Calculated properties

GaAlNAs (space group Pmn2_1), (110) surface, 12.6 Å film | r2SCAN (remark: doubtful: it includes the strain energy of another functional's geometry) | surface energy 0.8 J/m²
AgAu5Zn2 (space group Pbam) | r2SCAN | unscreened plasma energy of free electrons 7.12 eV | least unscreened plasma energy over polarisations 6.98 eV | plasmonic quality −ε1/ε2 at 633 nm 2.4 | sunlight absorbed by an opaque piece 21 % | daylight through a 10 nm film 47 % | width of hyperbolic range 0.00 eV
Sc6PSe3S2 (space group C2/m) | r2SCAN | states at the Fermi level per eV per atom of its element (Sc 3d) 0.78 | states at the Fermi level per eV per atom of its element (P 3p) 0.031 | states at the Fermi level per eV per atom of its element (Se 4p) 0.063 | states at the Fermi level per eV per atom of its element (S 3p) 0.039
Sr3Mn2Cu2As4 (space group P-3m1) | r2SCAN | elastic constant (C11) 130 GPa | elastic constant (C12) 35.8 GPa | elastic constant (C13) 28.9 GPa | elastic constant (C33) 103 GPa | elastic constant (C44) 40.3 GPa | elastic constant (C14) 3.9 GPa
LaZn4Ag2 (space group I4/mmm) | PBEsol | lowest optical phonon at the zone centre (negative if imaginary) 53.85 cm⁻¹ | resistivity from phonons at 300 K (in the basal plane) 21.77 μΩ cm | resistivity from phonons at 300 K (along c) 14.78 μΩ cm | electron-phonon coupling constant λ 0.384 | electrons' mean free path at 300 K 8.972 nm
Zr2CuN (space group Cmcm) | r2SCAN | mean Bader charge (Zr) 1.53 e | mean Bader charge (Cu) -1.08 e | mean Bader charge (N) -1.98 e
Zr4As3 (space group I-43d), (411) surface | r2SCAN | surface energy 1.4 J/m²
La2Ag2Au (space group Amm2) | r2SCAN | plasma frequency 3.67 eV | rms Fermi velocity 4.49 ×10⁵ m/s | resistivity times mean free path 17.2 ×10⁻¹⁶ Ω m² | lowest plasma frequency 3.54 eV | highest plasma frequency 3.74 eV | resistivity times mean free path along best axis 16.5 ×10⁻¹⁶ Ω m²
Th3P4-type hafnium(IV) nitride | r2SCAN | highest mode slope 2.1 cm-1/GPa | highest mode Gruneisen parameter 0.66 | least Gruneisen parameter of modes from 50 cm-1 0.66 | bulk modulus 216 GPa; vs measured: bulk modulus = 227 GPa (cubic (c-Hf3N4))
iridium trifluoride (space group Fd-3m) | r2SCAN | electrons per atom (filled shells, Ir 5d) 6.9 | band centre from the valence band top (filled shells, Ir 5d) -2.28 eV | electrons per atom (filled shells, F 2p) 5.5 | band centre from the valence band top (filled shells, F 2p) -5.94 eV
C2H7N11 (space group P-1) | r2SCAN+rVV10 | energy above hull 270 meV/atom | cohesive energy 4.16 eV/atom | density 1.62 g/cm³
SnGeS3 (space group P2_1/c) | r2SCAN+rVV10 | rms displacement at 298 K (Sn, a) 0.134 Å | rms displacement at 298 K (Sn, b) 0.167 Å | rms displacement at 298 K (Sn, c) 0.140 Å | rms displacement at 298 K (Ge, a) 0.111 Å | rms displacement at 298 K (Ge, b) 0.120 Å | rms displacement at 298 K (Ge, c) 0.090 Å
SCBO (space group I4/mcm), (112) surface, terminated by O (out of 3 O), with B, 2 O, Cu, 2 O (out of 3 O) and Sr2Cu2B2O2 beneath | r2SCAN | outer atoms move out from slab middle (O) -0.95 Å
YSc6Se8 (space group Fm-3m) | r2SCAN | states at the Fermi level per eV per atom of its element (Y 4d) 0.67 | states at the Fermi level per eV per atom of its element (Sc 3d) 0.87 | states at the Fermi level per eV per atom of its element (Se 4p) 0.061
K2CuNbS4 (space group Fddd) | PBE | formation energy -1.1 eV per atom
V4AuAlSi2 (space group P-6m2) | HSE06 (remark: without LO-TO splitting) | highest zone-center phonon 484 cm⁻¹